First-principles data

GaIn5O8 (space group F-43m, no. 216)
functional: r2SCAN+rVV10
absolute reflectance anisotropy between polarizations at 555 nm: 0 points